First-principles data

Task: estimate the r2SCAN with HSE06 band edges result for a Zn-on-Al antisite (ZnAl) in defect chalcopyrite zinc aluminum selenide (Wyckoff position 2b at (0, 0, 0.5), most favourable chemical potential limit for the defect) (remark: further charges may be stable).
Answer: defect formation energy at mid-gap 0.14 eV

Q: What does r2SCAN+rVV10 with HSE06 band edges give for a Se-on-As antisite (SeAs) in SiAs$_4$Se$_8$ in F-43m (under the most favorable growth conditions for the defect)?
A: The defect formation energy at mid-gap is 0.98 eV.

Q: What does r2SCAN with HSE06 band edges give for F substituting for O (FO) in triclinic CaGe$_2$O$_5$ (2i site at (0.07, 0.93, 0.25), under the growth conditions most favorable for the defect) (remark: further charges may be stable)?
A: The defect formation energy at mid-gap is -0.05 eV.

Task: estimate the r2SCAN+rVV10 with HSE06 band edges result for a Se-on-W antisite (SeW) in ordered WSe$_{0.5}$S$_{1.5}$ in Pm (at (0, 0, 0) on Wyckoff site 1a, growth optimized to form this defect).
Answer: defect formation energy at mid-gap 3.87 eV